DFT results

We ran r2SCAN+rVV10 with HSE06 band edges on Ia-3 Tm2O3(110) on Fm-3m ZrO2(110) (remark: 4f levels left out) and found that its hole barrier from Tm2O3 into ZrO2 is -0.40 eV and its electron barrier from ZrO2 into Tm2O3 is 0.25 eV.
When AsPdTi6 (Pm-3) is calculated with DFT (r2SCAN), the ΔH_f is -0.47 eV/atom.
We ran DFT (r2SCAN) on CrPt12Ti3 (P4/mmm) and found that its bulk elastic modulus is 249 GPa.
We ran r2SCAN+rVV10 on a configurationally random alloy of As2S0.312Se2.688 (P2_1/c) and found that its mixing energy per atom (ΔE_mix) is 1.9 meV per atom, its solid-solution interaction parameter W is 0.033 eV per shared site, its mass density is 4.77 g/cm^3 and its relative volume deviation from Vegard's law is 0.2 %.
When AlCaMgSn2 (I-4m2) is calculated with MACE-MPA-0 (machine-learned potential), the bulk elastic modulus is 38 GPa.
We ran DFT (r2SCAN) on Ag6MgSc2 (C2/m) and found that its absorptive part of the interband relative permittivity at 0.5 eV is 62, its absorptive part of the interband relative permittivity at 0.75 eV is 34, its absorptive part of the interband relative permittivity at 1 eV is 25, its absorptive part of the interband relative permittivity at 1.25 eV is 19, its absorptive part of the interband relative permittivity at 1.5 eV is 15 and its absorptive part of the interband relative permittivity at 2 eV is 15.
We ran r2SCAN+rVV10 on I5Nb (P-1) and found that its electron DOS mass m_de is 4.0 m_0, its effective conduction band density of states (300 K) is 2e+20 cm⁻³, its gap to the next-higher conduction band is 0.01 eV, its hole effective mass m_p* is 1.3 m_0, its m_h* (DOS) is 2.0 m_0 and its valence-band effective DOS at 300 K is 6.9e+19 cm⁻³.
When K3ReO4 (I-42m) is calculated with DFT (r2SCAN), the mean atomic volume is 18.5 Å3/atom.
When BHf3 (P6_3/mcm) is calculated with DFT (r2SCAN), the mass density is 12.08 g/cm^3, the energy relative to competing phases is 166 meV per atom, the E_coh is 6.55 eV/atom and the electronic density of states at the Fermi level N(E_F) is 0.55 per eV per atom.
We ran r2SCAN+rVV10 and r2SCAN on Cd2HgSe3 (Cc) and found that its average ion-clamped dielectric constant is 8.32.
When Mg31O64Pd2Zr15 (P1) is calculated with hybrid DFT (HSE06), the theoretical band gap in the presence of spin-orbit coupling is 2.59 eV.
We ran DFT (r2SCAN) on FrO8ScSe2 (P-3) and found that its effective mass of electrons in the (001) plane is 1.4 m_0 and its electron m* (∥ c) is 32 m_0.